Computed values

C<sub>7</sub>H<sub>3</sub>N<sub>2</sub>NaO<sub>6</sub> (space group #152) by r2SCAN+rVV10 shifted to the HSE06 gap → threshold energy for direct absorption of 1 per micrometer 3.77 eV, calculated absorption onset relative to the band gap 0.20 eV, threshold energy for direct absorption of 10 per micrometer 4.41 eV, α<sub>dir</sub>(589 nm) 0.00 per μm, maximum theoretical PV efficiency for a 0.5-micrometer-thick absorber (direct absorption only) 0.5 %
Sr2FeF6 (space group P21/c) by r2SCAN+U shifted to the HSE06 gap → threshold energy for direct absorption of 1 per micrometer 7.00 eV, calculated absorption onset relative to the band gap 2.69 eV, threshold energy for direct absorption of 10 per micrometer 8.32 eV, α<sub>dir</sub>(589 nm) 0.00 per μm, maximum theoretical PV efficiency for a 0.5-micrometer-thick absorber (direct absorption only) 0.0 %
gamma-tristrontium tungstate by r2SCAN shifted to the HSE06 gap → threshold energy for direct absorption of 1 per micrometer 4.84 eV, calculated absorption onset relative to the band gap 0.27 eV, threshold energy for direct absorption of 10 per micrometer 5.13 eV, α<sub>dir</sub>(589 nm) 0.00 per μm, maximum theoretical PV efficiency for a 0.5-micrometer-thick absorber (direct absorption only) 0.0 %
Tl<sub>3</sub>BiF<sub>6</sub> (space group #12) by r2SCAN shifted to the HSE06 gap + SOC → threshold energy for direct absorption of 1 per micrometer 4.13 eV, calculated absorption onset relative to the band gap 0.54 eV, threshold energy for direct absorption of 10 per micrometer 4.30 eV, α<sub>dir</sub>(589 nm) 0.00 per μm, maximum theoretical PV efficiency for a 0.5-micrometer-thick absorber (direct absorption only) 0.0 %
SbClF3 (space group Pm) by r2SCAN+rVV10 shifted to the HSE06 gap → threshold energy for direct absorption of 1 per micrometer 4.30 eV, calculated absorption onset relative to the band gap 0.28 eV, threshold energy for direct absorption of 10 per micrometer 4.94 eV, α<sub>dir</sub>(589 nm) 0.00 per μm, maximum theoretical PV efficiency for a 0.5-micrometer-thick absorber (direct absorption only) 0.0 %
Rb2NpCl8 (space group P-1) by r2SCAN+rVV10 shifted to the HSE06 gap → threshold energy for direct absorption of 1 per micrometer 3.68 eV, calculated absorption onset relative to the band gap 0.17 eV, threshold energy for direct absorption of 10 per micrometer 4.76 eV, α<sub>dir</sub>(589 nm) 0.00 per μm, maximum theoretical PV efficiency for a 0.5-micrometer-thick absorber (direct absorption only) 0.5 %
AlVO<sub>4</sub> (aluminum vanadate) (space group #186) by r2SCAN shifted to the HSE06 gap → threshold energy for direct absorption of 1 per micrometer 4.96 eV, calculated absorption onset relative to the band gap 0.00 eV, threshold energy for direct absorption of 10 per micrometer 5.09 eV, α<sub>dir</sub>(589 nm) 0.00 per μm, maximum theoretical PV efficiency for a 0.5-micrometer-thick absorber (direct absorption only) 0.0 %
BaUSi<sub>2</sub>O<sub>8</sub> (space group #63) by r2SCAN shifted to the HSE06 gap → threshold energy for direct absorption of 1 per micrometer 4.97 eV, calculated absorption onset relative to the band gap 0.35 eV, threshold energy for direct absorption of 10 per micrometer 5.46 eV, α<sub>dir</sub>(589 nm) 0.00 per μm, maximum theoretical PV efficiency for a 0.5-micrometer-thick absorber (direct absorption only) 0.0 %
Rb3Pr2TbS6 (space group C2/m) by r2SCAN+rVV10 shifted to the HSE06 gap (remark: 4f levels left out) → threshold energy for direct absorption of 1 per micrometer 3.60 eV, calculated absorption onset relative to the band gap 0.47 eV, threshold energy for direct absorption of 10 per micrometer 3.71 eV, α<sub>dir</sub>(589 nm) 0.00 per μm, maximum theoretical PV efficiency for a 0.5-micrometer-thick absorber (direct absorption only) 0.8 %
CaAl<sub>2</sub>Si<sub>6</sub>O<sub>16</sub> (space group #1) by r2SCAN shifted to the HSE06 gap → threshold energy for direct absorption of 1 per micrometer 7.56 eV, calculated absorption onset relative to the band gap 1.16 eV, threshold energy for direct absorption of 10 per micrometer 8.67 eV, α<sub>dir</sub>(589 nm) 0.00 per μm, maximum theoretical PV efficiency for a 0.5-micrometer-thick absorber (direct absorption only) 0.0 %
LuYO<sub>2</sub>(O<sub>2</sub>) (space group #8) by r2SCAN shifted to the HSE06 gap → threshold energy for direct absorption of 1 per micrometer 5.99 eV, calculated absorption onset relative to the band gap 0.14 eV, threshold energy for direct absorption of 10 per micrometer 6.36 eV, α<sub>dir</sub>(589 nm) 0.00 per μm, maximum theoretical PV efficiency for a 0.5-micrometer-thick absorber (direct absorption only) 0.0 %
GaF<sub>3</sub> (gallium fluoride) (space group #62) by r2SCAN shifted to the HSE06 gap → threshold energy for direct absorption of 1 per micrometer 8.04 eV, calculated absorption onset relative to the band gap 0.33 eV, threshold energy for direct absorption of 10 per micrometer 8.42 eV, α<sub>dir</sub>(589 nm) 0.00 per μm, maximum theoretical PV efficiency for a 0.5-micrometer-thick absorber (direct absorption only) 0.0 %